Bi<sub>2</sub>GeS<sub>4</sub> in #166, valence-band holes by r²SCAN + SOC (remark: The undoped crystal's own electrons and holes change the coefficient by 10 μV/K or more up to 10¹⁸ per cm³ at 600 K and up to 10¹⁹ at 900 K, and the second set's often at heavier doping and lower temperature too. Those values hang on the gap, and on giving electrons and holes the same relaxation time. r2SCAN usually makes a gap too narrow. HSE06 gives these bands a gap of 0.73 eV) -> peak τ-scaled power factor σS²/τ at room temperature 34 ×10¹⁰ W/(m K² s), peak τ-scaled power factor σS²/τ at 600 K 71 ×10¹⁰ W/(m K² s), peak τ-scaled power factor σS²/τ at 900 K 82 ×10¹⁰ W/(m K² s)
ZnGaAlTe2Se2 in P1, holes by HSE06 + SOC -> peak relaxation-time-normalized power factor at room temperature with S at least 100 μV K⁻¹ in absolute value 5.3 ×10¹⁰ W/(m K² s), peak relaxation-time-normalized power factor at 600 K with S at least 100 μV K⁻¹ in absolute value 22 ×10¹⁰ W/(m K² s)
vaterite-type YBO<sub>3</sub> in #15, conduction electrons by HSE06 + SOC -> peak τ-scaled power factor σS²/τ at room temperature 14 ×10¹⁰ W/(m K² s), peak τ-scaled power factor σS²/τ at 600 K 26 ×10¹⁰ W/(m K² s), peak τ-scaled power factor σS²/τ at 900 K 35 ×10¹⁰ W/(m K² s)
LiP<sub>5</sub> in #33, conduction electrons by HSE06 + SOC -> peak relaxation-time-normalized power factor at room temperature with S at least 100 μV K⁻¹ in absolute value 9.6 ×10¹⁰ W/(m K² s)
NbRhSn in #216, conduction electrons by HSE06 + SOC -> peak relaxation-time-normalized power factor at 600 K with S at least 100 μV K⁻¹ in absolute value 21 ×10¹⁰ W/(m K² s)
Y<sub>3</sub>IrO<sub>6</sub> in #148, valence-band holes by r²SCAN + SOC (remark: The holes are so heavy that they may hop rather than move in bands, which the calculation assumes) -> peak τ-scaled power factor σS²/τ at room temperature 0.36 ×10¹⁰ W/(m K² s), peak τ-scaled power factor σS²/τ at 600 K 0.18 ×10¹⁰ W/(m K² s), peak τ-scaled power factor σS²/τ at 900 K 0.13 ×10¹⁰ W/(m K² s)
BaLaCuTeS<sub>2</sub> in #63, valence-band holes by HSE06 + SOC -> peak τ-scaled power factor σS²/τ at room temperature 8.2 ×10¹⁰ W/(m K² s), peak τ-scaled power factor σS²/τ at 600 K 16 ×10¹⁰ W/(m K² s), peak τ-scaled power factor σS²/τ at 900 K 23 ×10¹⁰ W/(m K² s)
Ba2Sn3O8 in C2/m, holes by r²SCAN + SOC -> peak τ-scaled power factor σS²/τ at room temperature 9.1 ×10¹⁰ W/(m K² s), peak τ-scaled power factor σS²/τ at 600 K 15 ×10¹⁰ W/(m K² s), peak τ-scaled power factor σS²/τ at 900 K 19 ×10¹⁰ W/(m K² s)
BaAu<sub>2</sub>O<sub>4</sub> in #88, conduction electrons by HSE06 + SOC (remark: The electrons are so heavy that they may hop rather than move in bands, which the calculation assumes) -> peak τ-scaled power factor σS²/τ at room temperature 9.6 ×10¹⁰ W/(m K² s), peak τ-scaled power factor σS²/τ at 600 K 14 ×10¹⁰ W/(m K² s), peak τ-scaled power factor σS²/τ at 900 K 15 ×10¹⁰ W/(m K² s)
Ti3O3N2 in Cm, electrons by HSE06 + SOC -> peak τ-scaled power factor σS²/τ at room temperature 9.1 ×10¹⁰ W/(m K² s), peak τ-scaled power factor σS²/τ at 600 K 20 ×10¹⁰ W/(m K² s), peak τ-scaled power factor σS²/τ at 900 K 28 ×10¹⁰ W/(m K² s)
Ag<sub>5</sub>AuF<sub>6</sub> in #12, valence-band holes by r²SCAN + SOC (remark: The undoped crystal's own electrons and holes change the coefficient by 10 μV/K or more up to 10¹⁸ per cm³ at 600 K and up to 10²⁰ at 900 K, and the second set's often at heavier doping and lower temperature too. Those values, of which some even have their sign reversed, hang on the gap, and on giving electrons and holes the same relaxation time. r2SCAN usually makes a gap too narrow. HSE06 gives these bands a gap of 1.76 eV) -> peak τ-scaled power factor σS²/τ at room temperature 16 ×10¹⁰ W/(m K² s), peak τ-scaled power factor σS²/τ at 600 K 28 ×10¹⁰ W/(m K² s), peak τ-scaled power factor σS²/τ at 900 K 32 ×10¹⁰ W/(m K² s)
CdSbS<sub>2</sub>Br in #12, conduction electrons by HSE06 + SOC -> peak τ-scaled power factor σS²/τ at room temperature 13 ×10¹⁰ W/(m K² s), peak τ-scaled power factor σS²/τ at 600 K 26 ×10¹⁰ W/(m K² s), peak τ-scaled power factor σS²/τ at 900 K 34 ×10¹⁰ W/(m K² s)
ScNbO<sub>4</sub> in #30, valence-band holes by r²SCAN + SOC (remark: The holes are so heavy that they may hop rather than move in bands, which the calculation assumes) -> peak τ-scaled power factor σS²/τ at room temperature 16 ×10¹⁰ W/(m K² s), peak τ-scaled power factor σS²/τ at 600 K 27 ×10¹⁰ W/(m K² s), peak τ-scaled power factor σS²/τ at 900 K 32 ×10¹⁰ W/(m K² s)
HoAgTe2 in P-421m, electrons by r²SCAN + SOC (remark: The undoped crystal's own electrons and holes change the coefficient by 10 μV/K or more up to 10¹⁸ per cm³ at 900 K, and the second set's often at heavier doping and lower temperature too. Those values hang on the gap, and on giving electrons and holes the same relaxation time. r2SCAN usually makes a gap too narrow. In the DFT code and without spin-orbit coupling, HSE06 gives these bands a gap of 1.42 eV) -> peak τ-scaled power factor σS²/τ at room temperature 9.2 ×10¹⁰ W/(m K² s), peak τ-scaled power factor σS²/τ at 600 K 35 ×10¹⁰ W/(m K² s), peak τ-scaled power factor σS²/τ at 900 K 65 ×10¹⁰ W/(m K² s)
Y2MgF8 in C2/m, holes by r²SCAN + SOC (remark: The holes are so heavy that they may hop rather than move in bands, which the calculation assumes) -> peak τ-scaled power factor σS²/τ at room temperature 14 ×10¹⁰ W/(m K² s), peak τ-scaled power factor σS²/τ at 600 K 16 ×10¹⁰ W/(m K² s), peak τ-scaled power factor σS²/τ at 900 K 17 ×10¹⁰ W/(m K² s)
Cu<sub>2</sub>ZrSeS<sub>2</sub> in #12, conduction electrons by HSE06 + SOC -> peak τ-scaled power factor σS²/τ at room temperature 5.9 ×10¹⁰ W/(m K² s), peak τ-scaled power factor σS²/τ at 600 K 15 ×10¹⁰ W/(m K² s), peak τ-scaled power factor σS²/τ at 900 K 22 ×10¹⁰ W/(m K² s)
Ag2In2TeS3 in C2, electrons by HSE06 + SOC -> peak τ-scaled power factor σS²/τ at room temperature 1.5 ×10¹⁰ W/(m K² s), peak τ-scaled power factor σS²/τ at 600 K 4.1 ×10¹⁰ W/(m K² s), peak τ-scaled power factor σS²/τ at 900 K 7.3 ×10¹⁰ W/(m K² s)
BaAg<sub>2</sub>SnSeS<sub>3</sub> in #1, conduction electrons by HSE06 + SOC -> peak τ-scaled power factor σS²/τ at room temperature 2.3 ×10¹⁰ W/(m K² s), peak τ-scaled power factor σS²/τ at 600 K 6.1 ×10¹⁰ W/(m K² s), peak τ-scaled power factor σS²/τ at 900 K 11 ×10¹⁰ W/(m K² s)
Ba3In2O5Te in P4/mmm, electrons by HSE06 + SOC -> peak τ-scaled power factor σS²/τ at room temperature 1.9 ×10¹⁰ W/(m K² s), peak τ-scaled power factor σS²/τ at 600 K 5.3 ×10¹⁰ W/(m K² s), peak τ-scaled power factor σS²/τ at 900 K 9.5 ×10¹⁰ W/(m K² s)
AgHg<sub>2</sub>GaS<sub>4</sub> in #121, valence-band holes by r²SCAN + SOC (remark: The undoped crystal's own electrons and holes change the coefficient by 10 μV/K or more up to 10¹⁸ per cm³ at 600 K and up to 10¹⁹ at 900 K, and the second set's often at heavier doping and lower temperature too. Those values, of which some even have their sign reversed, hang on the gap, and on giving electrons and holes the same relaxation time. r2SCAN usually makes a gap too narrow. HSE06 gives these bands a gap of 1.20 eV) -> peak relaxation-time-normalized power factor at room temperature with S at least 100 μV K⁻¹ in absolute value 15 ×10¹⁰ W/(m K² s)
Pt<sub>3</sub>Sb in #139, valence-band holes by r²SCAN + SOC (remark: The undoped crystal's own electrons and holes change the coefficient by 10 μV/K or more up to 10²¹ per cm³ at 300 K, up to 10²¹ at 600 K and up to 10²¹ at 900 K, and the second set's often at heavier doping and lower temperature too. Those values, of which some even have their sign reversed, hang on the overlap, and on giving electrons and holes the same relaxation time. HSE06 gives these bands no gap) -> peak τ-scaled power factor σS²/τ at 900 K 0.18 ×10¹⁰ W/(m K² s)
Y<sub>3</sub>Cu<sub>3</sub>Sb<sub>4</sub> in #220, conduction electrons by r²SCAN + SOC (remark: The undoped crystal's own electrons and holes change the coefficient by 10 μV/K or more up to 10¹⁹ per cm³ at 600 K and up to 10¹⁹ at 900 K, and the second set's often at heavier doping and lower temperature too. Those values hang on the gap, and on giving electrons and holes the same relaxation time. r2SCAN usually makes a gap too narrow. HSE06 gives these bands a gap of 0.51 eV) -> peak relaxation-time-normalized power factor at 600 K with S at least 100 μV K⁻¹ in absolute value 10 ×10¹⁰ W/(m K² s), peak relaxation-time-normalized power factor at 900 K with S at least 100 μV K⁻¹ in absolute value 19 ×10¹⁰ W/(m K² s)
Rh3InPbS2 in R-3m, electrons by HSE06 + SOC -> peak τ-scaled power factor σS²/τ at room temperature 2.6 ×10¹⁰ W/(m K² s), peak τ-scaled power factor σS²/τ at 600 K 8.1 ×10¹⁰ W/(m K² s), peak τ-scaled power factor σS²/τ at 900 K 11 ×10¹⁰ W/(m K² s)
Ga<sub>5</sub>As<sub>3</sub>S<sub>3</sub> in #25, conduction electrons by HSE06 + SOC -> peak τ-scaled power factor σS²/τ at room temperature 3.5 ×10¹⁰ W/(m K² s), peak τ-scaled power factor σS²/τ at 600 K 12 ×10¹⁰ W/(m K² s), peak τ-scaled power factor σS²/τ at 900 K 26 ×10¹⁰ W/(m K² s)